DFT results

1. V2CO in P63/mmc, hexagonal: r2SCAN+D3(BJ) volume of the conventional unit cell (Z = 2) 72.10 Å³, volume per atom 9.013 Å³
2. LiSrBi intermetallic in P4/nmm, tetragonal: r²SCAN volume of the conventional unit cell (Z = 2) 176.1 Å³, volume per atom 29.35 Å³
3. Tl2ThBr6 in P21/c: r2SCAN+rVV10 volume of the conventional unit cell 640.6 Å³, number of atoms in the cell 18, volume per atom 35.59 Å³
4. Li2MgSiSe4 in I-4: r²SCAN volume of the conventional unit cell 380.3 Å³, number of atoms in the cell 16
5. iridium aluminum silicide (IrAl6Si2) in P-62m, hexagonal: r²SCAN volume of the conventional unit cell (9 atoms) 143.5 Å³, volume per atom 15.94 Å³
6. Zr4FeNi intermetallic in I422, tetragonal: EAM (force field) (remark: doubtful: it relaxed to a cell whose proportions differ from the given one's by over 8%) volume of the conventional unit cell (12 atoms) 215.1 Å³
7. yttrium hafnium oxide (Y2HfO5) in Cmcm, orthorhombic: GGA-PBEsol volume of the conventional unit cell 486.7 Å³, number of atoms in the cell 32
8. Ta6C in P-31m: LDA volume of the conventional unit cell (7 atoms) 112.6 Å³
9. Sn4Ge5C in R3m: GGA-PBEsol volume of the conventional unit cell (hexagonal axes) 759.7 Å³, number of formula units Z 3
10. BaMg4La in F-43m: GGA-PBEsol volume of the conventional unit cell 711.6 Å³, number of atoms in the cell 24
11. barium gold silicide (BaAu2Si2) in Fddd, orthorhombic: r²SCAN volume of the conventional unit cell (40 atoms) 919.6 Å³
12. cadmium magnesium zinc oxide (Cd2MgZn3O6) in Cm, monoclinic: GGA-PBEsol volume of the conventional unit cell (Z = 2) 314.1 Å³
13. chromium germanium carbide MAX phase: r2SCAN+D3 volume of the conventional unit cell 92.56 Å³, number of formula units Z 2
14. chromium molybdenum oxide (CrMoO6) in P4/mmm, tetragonal: CHGNet 0.3.0 (machine-learned potential) volume of the conventional unit cell 105.1 Å³, number of formula units Z 1
15. calcium cobalt fluoride (CaCoF4) in I41/a, tetragonal: r2SCAN+rVV10 volume of the conventional unit cell 294.9 Å³, number of formula units Z 4
16. copper silver sulfide (AgCuS) in Pnma, orthorhombic: GGA-PBEsol volume of the conventional unit cell (12 atoms) 203.9 Å³